## PdS$_{0.5}$Se$_{1.5}$ [Pbca], random substitutional alloy
HSE results
smallest vertical energy gap at the Brillouin-zone points calculated: 1.38 eV
theoretical band gap bowing parameter: -0.38 eV